DFT results

crystal & method & remark & vibrational specific heat (harmonic, T = 500 K) [J g⁻¹ K⁻¹] & vibrational specific heat (harmonic, T = 600 K) [J g⁻¹ K⁻¹] \\
\hline
amorphous Si83Sr17 oxynitride with 67% N & r2SCAN+rVV10 & a learned potential made the glass & 0.804 & 0.857 \\